DFT results

Task: estimate the PBEsol+SOC result for eta-AuSn<sub>4</sub> (space group Ccce).
Answer: phonon-limited resistivity at 300 K 31.0 μΩ cm

Task: estimate the r²SCAN result for tetragonal Ta<sub>5</sub>Si<sub>3</sub>.
Answer: phonon-limited resistivity at 300 K 74.0 μΩ cm
In the lab, it shows a resistivity of 108 μΩ cm.